First-principles data

With r²SCAN, we obtain for U3Ta2NbC6 [C2/m] a bare plasma frequency ω$_{pl}$ of 2.95 eV, a root mean square (RMS) electron velocity on the Fermi surface of 2.43 ×10⁵ m/s, an electrical resistivity times electron MFP of 15.9 ×10⁻¹⁶ Ω m², a minimum plasma frequency of 2.19 eV, a highest plasma frequency ω$_{p}$ in any direction of 3.28 eV and a resistivity scaling figure of merit ρλ for the best axis of 12.6 ×10⁻¹⁶ Ω m².
Calculations on the Ni-Zn-In compound Ni$_{5}$Zn$_{4}$In [P4/mmm, tetragonal] with r²SCAN yield a bare plasma frequency ω$_{pl}$ of 5.30 eV, a root mean square (RMS) electron velocity on the Fermi surface of 5.02 ×10⁵ m/s, an electrical resistivity times electron MFP of 9.57 ×10⁻¹⁶ Ω m², a minimum plasma frequency of 5.07 eV, a highest plasma frequency ω$_{p}$ in any direction of 5.41 eV and a resistivity scaling figure of merit ρλ for the best axis of 8.44 ×10⁻¹⁶ Ω m².